DFT results

Formula; Symmetry; Method; Result
C4H2S4; P1; rev-vdW-DF2; "conventional cell volume (Z = 1) 152.2 Å³; volume per atom 15.22 Å³"
Ba₄SeTe₃; No. 221; PBEsol; unit cell volume (8 atoms) 322.1 Å³